Computed values

crystal, symmetry, functional, electron count per formula unit in the interstitial region
Sr6GaSi2, Immm, r2SCAN, 0.62